DFT results

Compound & Symmetry & Functional & Result \\
\hline
ScZr3Fe & Pnma & r2SCAN meta-GGA & bulk resistivity times mean free path along the axis where the product is largest 41.7 ×10⁻¹⁶ Ω m² \\
CaNiRhP2 & I4/mmm, #139 & r2SCAN meta-GGA & bulk resistivity times mean free path along the axis where the product is largest 134 ×10⁻¹⁶ Ω m² \\
HfMn2Ge2 & I4/mmm, #139 & r2SCAN meta-GGA & bulk resistivity times mean free path along the axis where the product is largest 16.3 ×10⁻¹⁶ Ω m²; spin polarisation of the current 28 % \\
SrBiOsO6 & P-31c, #163 & r2SCAN meta-GGA & bulk resistivity times mean free path along the axis where the product is largest 185 ×10⁻¹⁶ Ω m²; spin polarisation of the current 100 % \\
Mg3ZnAl & C2/m, #12 & r2SCAN meta-GGA & bulk resistivity times mean free path along the axis where the product is largest 14.5 ×10⁻¹⁶ Ω m² \\
AgSeS & P2/m, #10 & r2SCAN meta-GGA & bulk resistivity times mean free path along the axis where the product is largest 18.2 ×10⁻¹⁶ Ω m² \\
Ca3ScTe4 & Cmmm, #65 & r2SCAN+rVV10 & bulk resistivity times mean free path along the axis where the product is largest 41.0 ×10⁻¹⁶ Ω m²; spin polarisation of the current 2 % \\
AgSn2Sb & R-3m, #166 & r2SCAN+rVV10 & bulk resistivity times mean free path along the axis where the product is largest 12.2 ×10⁻¹⁶ Ω m² \\
MgIr4Ga3 & R-3m & r2SCAN meta-GGA & bulk resistivity times mean free path along the axis where the product is largest 21.5 ×10⁻¹⁶ Ω m² \\
Sc3TiSn2C2 & P3m1, #156 & r2SCAN meta-GGA & bulk resistivity times mean free path along the axis where the product is largest 202 ×10⁻¹⁶ Ω m² \\
La3U2Tc4 & C2/m & r2SCAN meta-GGA & bulk resistivity times mean free path along the axis where the product is largest 34.8 ×10⁻¹⁶ Ω m² \\
Mg6PdCu & I4/mmm, #139 & r2SCAN meta-GGA & bulk resistivity times mean free path along the axis where the product is largest 13.5 ×10⁻¹⁶ Ω m² \\
Ti3MoRu & Cmcm, #63 & r2SCAN meta-GGA & bulk resistivity times mean free path along the axis where the product is largest 18.8 ×10⁻¹⁶ Ω m²; spin polarisation of the current 1 % \\
Y4CoAg3 & P4/mmm, #123 & r2SCAN meta-GGA & bulk resistivity times mean free path along the axis where the product is largest 16.3 ×10⁻¹⁶ Ω m²; spin polarisation of the current 25 % \\
Ag2Au9Sb & P4/mmm & r2SCAN meta-GGA & bulk resistivity times mean free path along the axis where the product is largest 15.4 ×10⁻¹⁶ Ω m² \\
VZnSn4 & P4/mcc, #124 & r2SCAN meta-GGA & bulk resistivity times mean free path along the axis where the product is largest 26.4 ×10⁻¹⁶ Ω m² \\
TiPdZn6 & Amm2, #38 & r2SCAN meta-GGA & bulk resistivity times mean free path along the axis where the product is largest 33.7 ×10⁻¹⁶ Ω m² \\
Pd14PtCu & Amm2, #38 & r2SCAN meta-GGA & bulk resistivity times mean free path along the axis where the product is largest 10.8 ×10⁻¹⁶ Ω m²; spin polarisation of the current 15 % \\
WCrIr6 & P-6m2, #187 & r2SCAN meta-GGA & bulk resistivity times mean free path along the axis where the product is largest 11.8 ×10⁻¹⁶ Ω m²; spin polarisation of the current 18 % \\
Ti6Sn2As & P-62m & r2SCAN meta-GGA & bulk resistivity times mean free path along the axis where the product is largest 63.4 ×10⁻¹⁶ Ω m² \\
Y2NiSb & Amm2, #38 & r2SCAN meta-GGA & bulk resistivity times mean free path along the axis where the product is largest 40.9 ×10⁻¹⁶ Ω m² \\
Sc5S6 & C2/m & r2SCAN meta-GGA & bulk resistivity times mean free path along the axis where the product is largest 19.7 ×10⁻¹⁶ Ω m² \\
ScCoAl & Amm2, #38 & r2SCAN meta-GGA & bulk resistivity times mean free path along the axis where the product is largest 60.3 ×10⁻¹⁶ Ω m² \\
Bi3AsTe2 & C2/c, #15 & r2SCAN+rVV10 & bulk resistivity times mean free path along the axis where the product is largest 24.3 ×10⁻¹⁶ Ω m² \\